Computed values

compound & symmetry & theory & remark & net magnetic moment μ [μB per atom] \\
\hline
trigonal Sc₃ZnGa₂ & P-3m1 & r2SCAN & - & 0.00 \\
orthorhombic La₄Cu₃Ag & Pmm2 & r2SCAN & - & 0.08 \\
rhombohedral HoFe₂Al & R-3m & r2SCAN & 4f moments left out & 0.00 \\
trigonal LiGdCu₂P₂ & P-3m1 & r2SCAN & - & 1.17 \\